Formula	Space group	Functional	Unit cell volume [Å³]	Number of atoms in the cell
MgBeAl₂Si₂N₆	P1	r²SCAN0	115.9	12